We ran r2SCAN meta-GGA on Be<sub>2</sub>SiS<sub>4</sub> (space group I-4, no. 82) and found that its unit-cell volume is 237.0 Å³ and its number of atoms in the cell is 14. We ran DFT-LDA on HfZrWIr (space group F-43m) and found that its unit-cell volume (Z = 4) is 271.8 Å³. When Hf<sub>2</sub>TaCoSi<sub>4</sub> (space group Pmm2, no. 25) is calculated with r2SCAN meta-GGA, the unit-cell volume (Z = 1) is 123.0 Å³. When NaCoZrF7 (space group Cmcm) is calculated with PBE+U, the unit-cell volume is 565.6 Å³, the number of formula units Z is 4 and the volume per atom is 14.14 Å³. When ZnAlPSe (space group R3m, no. 160) is calculated with B1WC, the unit-cell volume (hexagonal axes) is 253.1 Å³, the number of atoms in the cell is 12 and the volume per atom is 21.09 Å³. When PtWS<sub>2</sub>Te<sub>2</sub> (space group P3m1, no. 156) is calculated with rev-vdW-DF2, the unit-cell volume (Z = 1) is 132.3 Å³ and the volume per atom is 22.05 Å³. When lutetium monosilicide (space group Cmcm, no. 63) is calculated with revPBE, the unit-cell volume is 163.3 Å³, the number of formula units Z is 4 and the volume per atom is 20.41 Å³. When V<sub>6</sub>AlSn (space group Pm-3, no. 200) is calculated with SevenNet-0 (machine-learned potential), the unit-cell volume is 116.9 Å³ and the number of atoms in the cell is 8.